Computed values

We ran DFT-PBEsol on Cs2LiGaCl6 [R-3m] and found that its unit cell volume (hexagonal axes, 60 atoms) is 1546 Å³.
When YAlB2O6 [R-3] is calculated with DFT-PBEsol, the unit cell volume (hexagonal axes) is 291.0 Å³ and the number of atoms in the cell is 30.
When AlInS3 [Cc, #9] is calculated with DFT-r2SCAN, the unit cell volume (Z = 4) is 493.0 Å³.
We ran DFT-r2SCAN on BBr2O3RbZn2 [R32, #155] and found that its unit cell volume (hexagonal axes, 27 atoms) is 634.3 Å³.
When PaPt3 [Pm-3m, #221] is calculated with DFT-PBE, the unit cell volume is 73.44 Å³, the number of formula units Z is 1 and the volume per atom is 18.36 Å³.
When hexagonal vanadium diboride is calculated with SCAN, the unit cell volume is 23.27 Å³ and the number of atoms in the cell is 3.
We ran r²SCAN+U on O16V13 [I-42m, #121] and found that its unit cell volume (Z = 2) is 602.6 Å³.
We ran DFT-r2SCAN on bismuth monotelluride [P-3m1, #164] and found that its unit cell volume (12 atoms) is 450.4 Å³.
When BrFK2 [R-3m, #166] is calculated with SG4, the unit cell volume (hexagonal axes, 12 atoms) is 320.9 Å³ and the volume per atom is 26.74 Å³.
When tin dioxide [Pbca, #61] is calculated with MACE-MPA-0 (machine-learned potential), the unit cell volume (Z = 8) is 271.7 Å³.
We ran WC on aluminum tantalate [I41md, #109] and found that its unit cell volume is 248.1 Å³ and its number of formula units Z is 4.
We ran DFT-r2SCAN on Ba6S8Zr [Fm-3m, #225] and found that its unit cell volume (Z = 4) is 1992 Å³.
We ran DFT-HSE06 on Ge2Hf3SiW3 [P-62m, #189] and found that its unit cell volume is 151.2 Å³ and its number of formula units Z is 1.
When BeSe2Zn [P3m1, #156] is calculated with WC, the unit cell volume (Z = 1) is 78.55 Å³.
When Ti6PdPt [Pm-3] is calculated with OFR2, the unit cell volume (8 atoms) is 125.4 Å³.
We ran DFT-PBEsol on F2HK9Te3 [P-3m1, #164] and found that its unit cell volume (15 atoms) is 431.0 Å³ and its volume per atom is 28.73 Å³.
When HfN4Zr3 [Pm-3m, #221] is calculated with DFT-PBEsol, the unit cell volume is 93.50 Å³ and the number of formula units Z is 1.
We ran r²SCAN+D3(BJ) on indium arsenide [P4/nmm, #129] and found that its unit cell volume is 96.47 Å³ and its number of formula units Z is 2.
When In2Mg5Rh2Zn [P4/mbm, #127] is calculated with DFT-r2SCAN, the unit cell volume is 377.6 Å³, the number of formula units Z is 2 and the volume per atom is 18.88 Å³.
We ran r²SCAN+rVV10 on ZnLaRu2Ge2 [P4mm] and found that its unit cell volume is 115.2 Å³ and its number of atoms in the cell is 6.
We ran PW91 on CsCl-type cesium hydride and found that its unit cell volume is 56.26 Å³ and its number of formula units Z is 1.
We ran DFT-r2SCAN on CsLaTi2O6 [P4/mmm] and found that its unit cell volume is 126.4 Å³ and its number of atoms in the cell is 10.
When Ir2WZn [P4/mmm, #123] is calculated with DFT-r2SCAN, the unit cell volume is 57.12 Å³ and the number of atoms in the cell is 4.
We ran DFT-r2SCAN on AgAl8O48Y23 [Pm, #6] and found that its unit cell volume (80 atoms) is 1048 Å³.
When GaNbZr [I4/mmm, #139] is calculated with DFT-r2SCAN, the unit cell volume is 226.3 Å³ and the number of atoms in the cell is 12.
When cubic rubidium selenide is calculated with r²SCAN+D3(BJ)-ATM, the unit cell volume is 510.6 Å³ and the number of formula units Z is 4.
We ran MACE-MPA-0 (machine-learned potential) on Sr2HfSnO6 [Fm-3m] and found that its unit cell volume is 557.9 Å³ and its number of atoms in the cell is 40.
We ran DFT-r2SCAN on zinc selenide and found that its unit cell volume (Z = 4) is 182.1 Å³.
We ran PET-OMAD-S (machine-learned potential) on Al3Au2Y [P6/mmm, #191] and found that its unit cell volume (6 atoms) is 109.3 Å³ and its volume per atom is 18.22 Å³.
We ran r²SCAN+rVV10 on chalcopyrite silver indium telluride and found that its unit cell volume is 535.0 Å³ and its number of atoms in the cell is 16.
We ran PET-OMat-S (machine-learned potential) on CuPt-ordered AsIn2P and found that its unit cell volume (hexagonal axes, 12 atoms) is 336.4 Å³ and its volume per atom is 28.03 Å³.
When Ag4Au3Cu2In3 [P3m1, #156] is calculated with DFT-HSE06, the unit cell volume is 218.6 Å³, the number of formula units Z is 1 and the volume per atom is 18.22 Å³.